DFT results

Calculations on CaSc₂O₄ in Pnma (at 300 K) with DFT (r2SCAN) yield a median mean free path of heat-carrying phonons of 20 nm, a median speed of heat-carrying phonons of 4.2 km s⁻¹ and a thermal-conductivity-weighted median phonon lifetime of 4.2 ps. With r2SCAN+rVV10, we obtain for rucklidgeite (PbBi2Te4) in R-3m (at 300 K) a median mean free path of heat-carrying phonons of 20 nm, a median speed of heat-carrying phonons of 1.2 km s⁻¹ and a thermal-conductivity-weighted median phonon lifetime of 18 ps. With r2SCAN+rVV10, we obtain for Mo₂Te₃Se in P6̄m2 (at 300 K) a median mean free path of heat-carrying phonons of 100 nm, a median speed of heat-carrying phonons of 2.4 km s⁻¹ and a thermal-conductivity-weighted median phonon lifetime of 39 ps. Calculations on Mg₂Se₃O₈ in C2/c (at 300 K) with DFT (r2SCAN) yield a median mean free path of heat-carrying phonons of 11 nm, a median speed of heat-carrying phonons of 2.5 km s⁻¹ and a thermal-conductivity-weighted median phonon lifetime of 4.2 ps.